Calculated properties

Calculations on rhombohedral Sc₂TlP in R3̄m, No. 166 with r2SCAN meta-GGA yield a mean net atomic charge of Sc from Bader analysis of 1.58 e, a mean net atomic charge of Tl from Bader analysis of -1.23 e and a mean net atomic charge of P from Bader analysis of -1.93 e.